Calculated properties

- hexagonal BrCl2Cs (space group P63/mmc, #194): PET-MAD-S 1.6 (machine-learned potential) (remark: doubtful: it relaxed to a cell whose proportions differ from the given one's by over 8%) elastic constant C11 23.51 GPa, elastic constant C12 5.84 GPa, elastic constant C13 -1.12 GPa, elastic constant C33 13.39 GPa, elastic constant C44 -1.67 GPa
- hexagonal Mo3Se3Tl (space group P63/m, #176): r2SCAN+rVV10 daylight through a 10 nm film 26 %, width of hyperbolic range 0.37 eV, mean interband ε2 from 800 to 2500 nm 0.86
- CuAl0.375In0.625Se2 (space group I-42d, #122), substitutionally disordered alloy: r2SCAN meta-GGA volume 23 Å³ per atom
- tetragonal Ge4La2MgPd3 (space group P-4m2, #115): r2SCAN meta-GGA resistivity times mean free path along worst axis 29.0 ×10⁻¹⁶ Ω m²
- cubic Br8K6Ra (space group Fm-3m, #225): r2SCAN+rVV10 energy above hull 52 meV/atom, cohesive energy 3.30 eV/atom, density 3.19 g/cm³, formation energy with spin-orbit coupling -2.031 eV/atom
- trigonal Nb3TaZn8 (space group P3m1, #156): r2SCAN meta-GGA shear modulus 95.5 GPa, Young's modulus 238 GPa, Poisson ratio 0.25, density 9.26 g/cm³, hydrostatic bulk modulus 158 GPa, universal anisotropy index 0.01
- cubic BeSe(100) on a B3 BeTe(110) substrate: r2SCAN+rVV10 work of separation 0.417 J/m², shortest distance across 2.11 Å, interface dipole 1.17 eV
- hexagonal Te2W (space group P-6m2, #187): HSE06+SOC undoped Seebeck coefficient (600 K) -80 μV/K, undoped Seebeck coefficient (900 K) -90 μV/K
- tetragonal As3SY4 (space group I4/mmm, #139): r2SCAN meta-GGA colour CIELAB (L*) 62, colour CIELAB (a*) -2, colour CIELAB (b*) -3, colour CIELAB (C*) 4
- hexagonal Au3Cu3Zn (space group P63/m, #176): r2SCAN meta-GGA mean Bader charge (Cu) 0.22 e, mean Bader charge (Au) -0.43 e, mean Bader charge (Zn) 0.65 e
- CaPtBi (space group Pnma): r2SCAN meta-GGA (remark: metallic, and in good metals electrons carry most of the heat) bulk over shear modulus 2.69, longitudinal sound speed 3.36 km/s, transverse sound speed 1.68 km/s, mean sound speed 1.88 km/s, Debye temperature 194 K, minimum lattice thermal conductivity 0.45 W/(m K)
- orthorhombic AlCrS3 (space group Cmc21, #36), at 300 K: r2SCAN+rVV10 median speed (heat carriers along the best direction) 2.8 km/s, median lifetime (heat carriers along the best direction) 24 ps
- trigonal O6PuTh2 (space group P-3m1, #164): r2SCAN+U net moment 0.4 μB per atom
- ZrNi6Sn (space group P4/mmm): r2SCAN meta-GGA resistivity times mean free path along worst axis 31.8 ×10⁻¹⁶ Ω m²
- orthorhombic Pt2W (010) surface (space group Immm, #71), 3.9 Å film: HSE06 hybrid DFT density of states within about 0.2 eV of the Fermi level 0.857 states/eV per atom
- tetragonal Ag4HfZr (space group P4/mmm, #123): r2SCAN meta-GGA energy of formation 0.0 eV per atom
- monoclinic At5Ba5Bi (space group C2/m, #12): r2SCAN+rVV10 volume 48 Å³ per atom
- monoclinic CaSr2Te4Y (space group P2/m, #10): r2SCAN+rVV10 volume 33 Å³ per atom
- Ba2PuO3N (space group Immm): r2SCAN meta-GGA energy above hull 12 meV/atom, cohesive energy 5.56 eV/atom, density 7.62 g/cm³, formation energy with spin-orbit coupling -2.664 eV/atom
- cubic RuS2(100) on a tetragonal In2S3(001) substrate: r2SCAN+rVV10 work of separation 1.11 J/m², shortest distance across 2.52 Å, interface dipole -0.0283 eV
- triclinic C4H6CdClN2O4P (space group P-1, #2): r2SCAN+rVV10 shifted to the HSE06 gap onset of direct absorption at 1 per μm 4.26 eV, computed onset above band gap 0.04 eV, onset of direct absorption at 10 per μm 4.42 eV, direct absorption at 589 nm 0.00 per μm, efficiency of an ideal solar cell 0.5 μm thick by direct absorption 0.0 %
- Tl2FeCrF6 (space group I4/mmm): r2SCAN+U shifted to the HSE06 gap refractive index at long wavelengths 1.80, electronic permittivity 3.25, refractive index at 589 nm 1.84, birefringence at long wavelengths 0.010, birefringence at 589 nm 0.018, onset of direct absorption at 1 per μm 3.33 eV
- orthorhombic CaO8TeZr2 (space group Cmmm, #65), Ca-site vacancy: r2SCAN with HSE06 band edges (remark: further charges may be stable) zero phonon line (electron capture at charge -1) 2.55 eV, relaxation energy (electron capture at charge -1) 1.58 eV, mean phonon energy (electron capture at charge -1) 56 meV, lower bound on the Huang Rhys factor (electron capture at charge -1) 28.4, classical barrier to nonradiative capture (electron capture at charge -1) 0.15 eV, emission peak if radiative (electron capture at charge -1) 0.97 eV
- tetragonal LaO4V, at 300 K: r2SCAN meta-GGA frequency below which heat is carried (50%) 60 cm-1, frequency below which heat is carried (90%) 162 cm-1